First-principles data

Q: What does GGA-PBE give for hexagonal In₂BP₃O₁₂ (space group P6₃/m)?
A: The unit cell volume is 473.0 Å³ and the number of atoms in the cell is 36.

Q: What does PET-OMat-S (machine-learned potential) give for Cd2MgSTe2 (space group P3m1)?
A: The unit cell volume is 193.0 Å³ and the number of formula units Z is 1.

Task: estimate the PBE0 result for marcasite-type OsP2 (space group Pnnm).
Answer: unit cell volume (Z = 2) 87.18 Å³

Task: estimate the optB88-vdW result for ReO3-type TiF₃.
Answer: unit cell volume 60.16 Å³, number of atoms in the cell 4 and volume per atom 15.04 Å³

Task: estimate the GGA-PBEsol result for MgZnSiO4 (space group Cm).
Answer: unit cell volume (28 atoms) 313.0 Å³

Q: What does r²SCAN+D4 give for triclinic CuNbBr₄Cl₂ (space group P1)?
A: The unit cell volume is 220.8 Å³ and the number of atoms in the cell is 8.

Task: estimate the r²SCAN+rVV10 result for PbSe (space group Cmcm).
Answer: unit cell volume 228.4 Å³ and number of atoms in the cell 8

Q: What does r²SCAN+U give for RbAgPuCl6 (space group P-31c)?
A: The unit cell volume (18 atoms) is 608.4 Å³.